{"compound": "CuTmB₅O₁₀", "space_group": "Ibam", "method": "r2SCAN shifted to the HSE06 gap", "index of refraction along a at a wavelength of 589 nm": 1.61, "refractive index n along [010] at λ = 589 nm": 1.72, "refractive index along the c axis at 589 nm": 1.71}
{"compound": "Ga₄Sr₂Ba", "space_group": "Immm", "method": "DFT-r2SCAN", "CIELAB lightness": 71, "CIE a*": 5, "b* value": 0.00, "CIELAB chroma C*": 5}